First-principles data

Na3Ni2FeO6 in C2/m, no. 12
functional: r2SCAN+U
electron band mass: 3.50 m_e

MgSiO3 in R32, no. 155
functional: r2SCAN
electron band mass: 0.39 m_e

NpPtSb in F-43m
functional: r2SCAN
electron band mass: 0.07 m_e

Cs3Y2PuSe6 in C2/m
functional: r2SCAN+rVV10
electron band mass: 16.00 m_e

BiMgRuO6 in P-31c, no. 163
functional: r2SCAN
electron band mass: 1.70 m_e

NaTl4Cl5 in C2/m, no. 12
functional: r2SCAN+rVV10
electron band mass: 0.41 m_e

Ag3Mg2P5O16 in P2/c, no. 13
functional: r2SCAN
electron band mass: 0.59 m_e

CsIn2MoF8 in P-1, no. 2
functional: r2SCAN+U
electron band mass: 1.30 m_e

ordered MgSn2S2.5Se0.5 in Pmm2, no. 25
functional: BEEF-vdW
remark: doubtful: the gap is so narrow that the bands may be inverted
electron band mass: 0.27 m_e

CH2ClF in P21, no. 4
functional: r2SCAN+rVV10
electron band mass: 4.00 m_e

Li2PaO3 in Cmmm, no. 65
functional: r2SCAN
electron band mass: 0.64 m_e

ScGa3Al3N7 in Cm, no. 8, uniaxial strain ε = -3% along [010]
functional: PBEsol
electron band mass: 0.28 m_e

ZnCoS2 in P-4m2, no. 115
functional: r2SCAN+rVV10
remark: doubtful
electron band mass: 1.65 m_e

TlRe6Se8Cl3 in P-1
functional: r2SCAN
electron band mass: 7.50 m_e

Cs2Rb5O2Br3 in I4/mmm, no. 139
functional: r2SCAN+rVV10
electron band mass: 0.39 m_e

YAlWO6 in P-31c, no. 163
functional: r2SCAN
electron band mass: 1.40 m_e